r²SCAN run on Pd₅Ca (P6/mmm), (21-31) face finished: surface energy = 1.45 J m-2
r²SCAN run on monoclinic beta-MoO₃, (001) face finished: surface energy = 0.28 J m-2
r2SCAN with HSE06 band edges run on KTP-type KSnO₅P, oxygen vacancy (V_O), on the 4a site, fractional coordinates 0.24, 0.54, 0.68 finished: zero-phonon line (ZPL) for electron capture at q = +2 = 2.70 eV, relaxation energy for electron capture in charge state +2 = 1.67 eV, avg. phonon energy (e⁻ capture at q = +2) = 43 meV, lower bound on the electron–phonon coupling strength (Huang–Rhys S) for electron capture at defect charge +2 = 39.0, classical electron capture barrier for charge state +2 = 0.16 eV, photoluminescence peak energy for radiative recombination of a conduction-band electron with the defect in charge state +2 = 1.02 eV
r2SCAN+rVV10 shifted to the HSE06 gap run on Y₂CaSe₄ (Pnma) finished: theoretical absorption onset energy minus bandgap = 0.80 eV, direct-transition absorption onset at α = 10 × 10⁴ cm⁻¹ = 3.40 eV, coefficient of direct absorption for 589 nm light = 0.018 per μm, limiting efficiency of a 0.5-micrometre-thick solar cell based on the direct absorption spectrum = 7.4 %
r²SCAN run on Sn₃Pt₂MgSr₂ (Cm), (010) face, slab thickness = 6.6 Å finished: average nearest-neighbor distance ⟨dNN⟩ = 2.780 Å, slab thickness between the outermost nuclei = 4.986 Å, shortest interatomic distance d_min = 2.608 Å
r²SCAN run on Pt₂ThGe₂ (P4/nmm) finished: shear modulus μ = 46 GPa
r²SCAN run on Li₂CN₂ (R-3), (10-11) face finished: surface energy = 0.51 J m-2
r2SCAN+SOC run on scheelite-type MoBaO₄ (I4₁/a), holes finished: thermoelectric power at 900 K and a carrier density of 1e+18 cm⁻³ = 871 μV K⁻¹, thermoelectric power at 900 K and a carrier density of 1e+19 cm⁻³ = 672 μV K⁻¹, thermoelectric power at 900 K and a carrier density of 1e+20 cm⁻³ = 474 μV K⁻¹, thermoelectric power at 900 K and a carrier density of 1e+21 cm⁻³ = 276 μV K⁻¹
r²SCAN run on Co₄CaP₂ (P4₂/mnm), neutral cobalt vacancy (V_Co), relative to the pure elements, supercell of 28 atoms (remark: doubtful: the cells may be in different spin or electronic states, so their differences needn't come from the stated change) finished: defect formation enthalpy ΔHf = 0.62 eV
r2SCAN+U run on ZrTi2O5 (P2/c) finished: calculated density = 4.90 g/cm^3, energy relative to the most stable decomposition products = 32 meV per atom
r²SCAN run on VBiO₄ (C2), (100) face, slab thickness = 9.5 Å finished: surface electron affinity χ = 4.81 eV
r²SCAN run on HfBaOS₂ (P4/mmm) finished: conduction-band effective mass parallel to the ab plane = 0.22 mₑ, c-axis electron effective mass = 2.4 mₑ
PET-OMat-S (machine-learned potential) run on CuCoF₄ (Cmmm), superlattice period 1 + 1 finished: frequency of the highest optical mode at Γ in the computed cell = 452.8 cm-1
r2SCAN+rVV10 run on a-Si₀.₉Zr₀.₁O₁.₄₅₅N₀.₃₆₄ (remark: a learned potential made the glass) finished: mass density (ρ) = 2.73 g/cm^3
r2SCAN+rVV10 run on U₂Ag₂RbS₆ (P-1) finished: energy above the convex hull = 86 meV per atom, cohesive energy = 4.62 eV per atom, calculated density = 5.75 g/cm^3, formation energy E_f calculated with spin–orbit coupling (SOC) = -1.207 eV per atom
r2SCAN with HSE06 band edges run on orthorhombic FeS₂, phosphorus substituting for sulfur (P_S) (remark: further charges may be stable) finished: zero-phonon line (ZPL) for electron capture at q = 0 = 1.23 eV, relaxation energy for electron capture in charge state 0 = 0.31 eV, avg. phonon energy (e⁻ capture at q = 0) = 40 meV, lower bound on the electron–phonon coupling strength (Huang–Rhys S) for electron capture at defect charge 0 = 7.7, classical electron capture barrier for charge state 0 = 0.70 eV, photoluminescence peak energy for radiative recombination of a conduction-band electron with the defect in charge state 0 = 0.93 eV
r²SCAN run on AlPt₄Zr₂Si₃ (P-4m2) finished: magnitude of CQ(Al) = 3.43 MHz, highest Al NQR frequency = 1.03 MHz
evGW0@r2SCAN run on Ga₂InBP₄ (R3m) finished: theoretical bandgap = 0.97 eV
r2SCAN+rVV10 run on film of TiSi(210) on PbSe(100) finished: closest atomic contact across the interface = 2.40 Å
r²SCAN run on Ti₆AlN₄ (P6₃/mmc) (remark: the magnetic order is undecided) finished: largest local moment = 0.13 Bohr magnetons, Js = 0.05 T, abs((N_↑ − N_↓)/(N_↑ + N_↓)) at EF = 8 %, E(lowest non-FM order) − E(FM) = 1 meV per magnetic atom
r²SCAN run on Al₂AuSc₃ (P4/mmm) finished: L* (CIELAB colour) = 79, CIELAB red-green coordinate a* = 0.00, CIELAB b* = 6, metric chroma C*ab = 6
r2SCAN+SOC run on SrCrN3 (Cmcm) finished: Cr orbital moment for magnetization along the b axis = -0.008 Bohr magnetons, chromium orbital moment m_orb for S ∥ a = -0.014 Bohr magnetons
r2SCAN+U run on Fe₂Mn₃Li₅O₁₀ (P-1) finished: electric field gradient Vzz at Fe = 2.12 ×10²¹ V/m², quadrupole asymmetry parameter for iron = 0.90
r2SCAN+U run on PtCo₂K₂O₆ (C2/m) finished: electron band mass = 1.90 mₑ
GGA-PBEsol run on Ga₃In₃As₂P₄ (Pmm2) finished: minimum optical phonon frequency ω_min at the Γ point (imaginary modes negative) = 44.41 cm-1, κl,avg (300 K) = 18.09 W/(m·K), mean κ_lat of the monoisotopic crystal at room temperature = 18.28 W/(m·K)
r2SCAN+rVV10 run on NaPt2Se3 (P63mc) finished: shear modulus μ = 19 GPa, Young's modulus = 49 GPa
r2SCAN+rVV10 run on a-Si₀.₆₆Zr₀.₁₉La₀.₁₅O₁.₀₆₅N₀.₅₇₃ (remark: a learned potential made the glass; this method failed its lab check; its conductivities tend to be low) finished: Allen–Feldman thermal conductivity κAF at room temperature = 0.795 W/(m·K), thermal diffusivity κ/(ρc) at room temperature = 0.388 mm²/s
r2SCAN+rVV10 run on a-B₀.₆₆Zr₀.₁₆Al₀.₁₃Si₀.₀₅O₀.₈₃₆N₀.₅₁₃ (remark: a learned potential made the glass) finished: harmonic cV at 500 K = 0.924 J g⁻¹ K⁻¹, harmonic cV at 600 K = 0.996 J g⁻¹ K⁻¹
r²SCAN run on InCa₃ (P6₃/mmc) finished: dNN(Ca–In) = 3.22 Å
r²SCAN run on ordered Mg₂.₅Zn₀.₅Al (Cmcm) finished: n(Zn 3d) per atom summed over filled states = 10, centre of gravity of the occupied Zn 3d states with respect to the Fermi energy = -7.94 eV, n(Al 3p) per atom summed over filled states = 3.2, centre of gravity of the occupied Al 3p states with respect to the Fermi energy = -3.20 eV
r²SCAN run on AlCd₂AgO₄ (I-42m), (112) face finished: surface energy = 1.02 J m-2
r2SCAN+U run on FeNaO₃ (R-3) finished: electron DOS effective mass = 13 mₑ, effective density of states for electrons at room temperature = 1.1e+21 cm^-3, energy of the next same-spin conduction band above the lowest conduction band = 0.16 eV, hole effective mass = 3.0 mₑ, valence-band density-of-states effective mass = 8.6 mₑ, valence-band effective DOS at room temperature = 6.3e+20 cm^-3